PBEsol predicts that ordered In$_{0.5}$Ga$_{2.5}$BSb$_4$ (R3m, no. 160) has a conventional cell volume (hexagonal axes) of 1270 Å³ and a number of atoms in the cell of 48.
PET-OMat-S (machine-learned potential) predicts that MgYAuGa (F-43m) has a unit cell volume of 330.5 Å³, a number of formula units Z of 4 and a volume per atom of 20.66 Å³.
r²SCAN+U predicts that Li$_2$Ni$_3$O$_8$Rh (C2/m, no. 12) has a cell volume (28 atoms) of 273.6 Å³.
PET-OMAD-S (machine-learned potential) predicts that Bi$_3$Sr$_5$ (P6$_3$/mcm, no. 193) has a conventional cell volume of 595.2 Å³, a number of formula units Z of 2 and a volume per atom of 37.20 Å³.